Computed values

Crystal, Space group, Case, Functional, Remark, Result
ZrIr3, P6_3/mmc, -, r²SCAN, -, calculated energy band gap 0.0 eV
Ba3HgN2O, P4/mmm, -, HSE06, -, effective mass of electrons 0.45 m0
Cu3PSe4, Pmn2_1, -, r²SCAN, -, average on-site IFC (Cu) 68 N/m; average on-site IFC (P) 201 N/m; average on-site IFC (Se) 135 N/m
TcI2F2, Immm, -, r²SCAN+rVV10, -, electron DOS effective mass 3.6 m0; 300 K effective density of conduction-band states N_C 1.7e+20 per cm³; separation between the lowest conduction band and the next one of the same spin 0.00 eV; hole effective mass 1.9 m0; m_h* (DOS) 3.0 m0; effective valence band density of states (300 K) 1.3e+20 per cm³
C2H8CdN2O4Te2, P2_1/c, at 8 GPa, rVV10, doubtful: the cell isn't fully relaxed, calculated energy band gap 1.8 eV
HoPt4In, F-43m, -, r²SCAN, -, reflectance at a wavelength of 450 nm 52 %; reflectance at a wavelength of 550 nm 60 %; reflectance at a wavelength of 633 nm 54 %; reflectance at a wavelength of 650 nm 53 %
(010)-oriented LaF3 surface, Pmmn, "a half layer of F termination above LaF, from the bulk band edges", r²SCAN, -, E_vac − E_CBM 2.5 eV
CdSiN2, Pna2_1, "C dopant on a N site (C(N)) (site 2 of 2), 1 in 16", vdW-DF2, -, calculated largest eigenvalue gap in the neighborhood of the Fermi level 1.006 eV; calculated gap between the highest occupied and lowest unoccupied levels 0.245 eV
CrAl3, C2/m, -, r²SCAN, -, modulus of rigidity 74.5 GPa; Young's modulus 178 GPa; lateral contraction ratio ν 0.19; theoretical density 3.73 g/cc; bulk modulus 96.5 GPa; Ranganathan–Ostoja-Starzewski anisotropy index 0.34
La3Si5, P-62c, -, r²SCAN, -, ω_p 2.30 eV; root-mean-square Fermi velocity 3.67 ×10⁵ m/s; ρ·λ 37.4 ×10⁻¹⁶ Ω m²; lowest Drude plasma frequency 1.08 eV; largest principal plasma frequency 2.71 eV; best-axis ρλ 27.3 ×10⁻¹⁶ Ω m²
Y2Pt6Ge, P-3m1, -, r²SCAN, -, elastic stiffness constant C11 288 GPa; elastic stiffness constant C12 119 GPa; elastic stiffness constant C13 138 GPa; elastic stiffness constant C33 233 GPa; elastic stiffness constant C44 27.2 GPa; elastic stiffness constant C14 19.3 GPa
Sr4Te3Se, P2/c, -, r²SCAN+rVV10, -, highest phonon frequency ω_max 178 1/cm; highest LO phonon frequency at Γ 178 1/cm; average phonon frequency 103 1/cm; Debye temperature from the mean phonon frequency 197 K; maximum phonon gap 0 1/cm; vibrational energy at 0 K 19.1 meV atom⁻¹
Li4RhIrO6, C2, -, HSE06, -, calculated energy band gap 1.1 eV
(100)-oriented Ba2CuO3 surface, Immm, 5.6 Å film, HSE06, doubtful, WF 2.9 eV
HgIn4As5, I-4, -, r²SCAN, -, V/N 28 A^3/atom
Ba2Pa(SH)S4, Cmc2_1, -, r²SCAN+rVV10, -, "occupation n_5p per Ba atom 6.0; barium 5p band centre (filled states only, valence band top at zero) -11.79 eV; occupation n_6d per Pa atom 2.8; occupation n_5f per Pa atom 1.7; protactinium 5f band centre (filled states only, valence band top at zero) -1.02 eV; occupation n_1s per H atom 0.6"
VIr2Pt, Ama2, -, r²SCAN, -, "ħω_p (intraband, unscreened) 3.95 eV; lowest principal unscreened plasma frequency 3.61 eV; solar absorptivity of the opaque material 35 %; VLT (10 nm film) 7 %; spectral width of the hyperbolic regime 0.00 eV; average interband contribution to Im(ε) in the 800–2500 nm range 54"
Hf3ZrCo, Cmmm, -, r²SCAN, -, calculated energy band gap 0.0 eV
NaHg12, Im-3, -, r²SCAN, -, V/N 26 A^3/atom
LiBaTaS4, P2_1/m, -, r²SCAN+rVV10, -, effective mass of electrons 1.20 m0
K2Sn3I8, C2/m, -, r²SCAN+rVV10, -, average K Bader charge 0.84 e; average Sn Bader charge 0.99 e; average I Bader charge -0.58 e
NaPbCu2Cl6, P1, -, r²SCAN+U+rVV10, -, ω_p 1.01 eV; root-mean-square Fermi velocity 2.60 ×10⁵ m/s; ρ·λ 132 ×10⁻¹⁶ Ω m²; lowest Drude plasma frequency 0.56 eV; largest principal plasma frequency 1.53 eV; best-axis ρλ 63.8 ×10⁻¹⁶ Ω m²
BaB12H12, P31c, -, r²SCAN, -, vibrational frequency with the highest IR intensity 2559 1/cm; I_IR of the strongest band 2033 km/mol; total infrared absorption intensity 4850 km/mol; wavenumber of the highest-lying longitudinal polar phonon 2594 1/cm
Cd2Hg5S7, R3m, -, PET-OMat-S (machine-learned potential), -, C44 14.25 GPa; ν_H 0.352; v_L (polycrystal) 3.345 km s⁻¹; transverse sound velocity v_t of the polycrystalline aggregate 1.599 km s⁻¹; Debye temperature derived from elastic moduli 179.0 K
ordered In0.75Al0.25N, Cm, -, r²SCAN, -, coefficient of thermal expansion (CTE) in the a direction at 300 K 3.6 10⁻⁶/K; thermal expansion coefficient along the b axis at 300 K 4.4 10⁻⁶/K; coefficient of thermal expansion (CTE) in the c direction at 300 K 4.2 10⁻⁶/K
ordered In0.25Al0.125Ga0.625P0.75Sb0.25, Pm, -, PBEsol0, -, calculated energy band gap 1.0 eV
YSi–InGaP2(001) interface, -, -, r²SCAN, -, interfacial energy per unit area (γ_int) -1.41 J/m²
YbSiF7, P2_1, -, r²SCAN, -, calculated energy band gap 1.2 eV
SrAg2SnSi, I4mm, -, r²SCAN, -, mean Sr Bader volume 19.5 Å^3; mean Ag Bader volume 22.3 Å^3; mean Sn Bader volume 28.2 Å^3; mean Si Bader volume 21.7 Å^3
Ba2AlTaO6, Fm-3m, -, r²SCAN, -, effective mass of electrons 0.93 m0
Sc2CuAl, Fm-3m, -, r²SCAN, -, "ħω_p (intraband, unscreened) 3.67 eV; lowest plasmon frequency 13.76 eV; solar absorptivity of the opaque material 49 %; VLT (10 nm film) 31 %; average interband contribution to Im(ε) in the 800–2500 nm range 16"
AgAlSe2(101) [I-42d]/AgInS2(101) [I-42d], -, -, r²SCAN+rVV10, -, interfacial work of separation 1.16 J/m²; shortest interfacial contact distance 2.26 Å; interface dipole 0.21 eV